Calculated properties

r²SCAN+rVV10 gives Ti5Se4(110) (I4/m)/Mo3Ge(100) (Pm-3n) a work of separation of 1.81 J/m², a shortest distance across of 2.42 Å and a contact potential of -0.41 eV.